When aluminum replacing silicon complexed with an interstitial oxygen atom in β-silicon nitride in P6$_{3}$/m is calculated with r²SCAN, the (-/0) defect level above the top of the valence band is 0.26 eV.
We ran r²SCAN+rVV10 with HSE06 band edges on Cs vacancy in Cs3Al2Sb3 in P21/m (site 2e at 0.35 0.25 0.94) and found that its (-/0) defect level above the top of the valence band is 0.09 eV and its (-/0) defect level below the bottom of the conduction band is 1.17 eV.
We ran HSE on cobalt replacing magnesium in dolomite (calcium magnesium carbonate) and found that its (0/+) defect level above the top of the valence band is 1.05 eV, its (0/+) defect level below the bottom of the conduction band is 6.17 eV, its (-/0) defect level above the top of the valence band is 5.76 eV and its (-/0) defect level below the bottom of the conduction band is 1.45 eV.
We ran HSE on Sm on Sr's site in SrSiN2 in P21/c (remark: 4f levels left out) and found that its (0/+) defect level above the top of the valence band is 3.10 eV, its (0/+) defect level below the bottom of the conduction band is 0.98 eV, its (-/0) defect level above the top of the valence band is 3.88 eV and its (-/0) defect level below the bottom of the conduction band is 0.19 eV.